{"formula": "CaFe3Si2O8(OH)", "sg": "P21/c", "xc": "r²SCAN+U", "energy above the ground-state hull [meV/atom]": 0.0, "density ρ [g/cm^3]": 4.03, "expt.": "density 4 g/cm³ (ilvaite, monoclinic)"}
{"formula": "lithium gallium phosphide Li3GaP2", "sg": "Ibam", "xc": "r2SCAN meta-GGA", "energy above the ground-state hull [meV/atom]": 78, "cohesive energy of the solid [eV per atom]": 3.06, "density ρ [g/cm^3]": 2.56, "expt.": "Li3GaP2 (fluorite type): density 2.48 g/cm³"}
{"formula": "rubidium cerium niobium oxide RbCeNbO5", "sg": "C2/c", "xc": "r2SCAN meta-GGA", "energy above the ground-state hull [meV/atom]": 91, "cohesive energy of the solid [eV per atom]": 6.18, "density ρ [g/cm^3]": 4.49}
{"formula": "neodymium magnesium ruthenium oxide Nd2MgRuO6", "sg": "P21/c", "xc": "r2SCAN meta-GGA", "remark": "4f levels left out", "energy above the ground-state hull [meV/atom]": 0.0, "density ρ [g/cm^3]": 7.01, "M_tot (excl. 4f) [μB per formula unit]": 2}
{"formula": "zinc manganese telluride Zn3MnTe4", "sg": "P-43m", "xc": "r²SCAN+rVV10", "energy above the ground-state hull [meV/atom]": 18, "cohesive energy of the solid [eV per atom]": 2.84, "density ρ [g/cm^3]": 5.47, "formation energy with SOC [eV per atom]": -0.515}
{"formula": "bismuth vanadium oxide BiV5O10", "sg": "C2/m", "xc": "r²SCAN+U", "energy above the ground-state hull [meV/atom]": 7, "density ρ [g/cm^3]": 5.67, "formation energy with SOC [eV per atom]": -2.326}
{"formula": "Cs2UBr6Cl", "sg": "R-3", "xc": "r²SCAN+U", "energy above the ground-state hull [meV/atom]": 98, "density ρ [g/cm^3]": 4.18}
{"formula": "RuTa2O7F", "sg": "Cmmm", "xc": "r2SCAN meta-GGA", "energy above the ground-state hull [meV/atom]": 15, "cohesive energy of the solid [eV per atom]": 6.40, "density ρ [g/cm^3]": 7.66, "formation energy with SOC [eV per atom]": -2.487}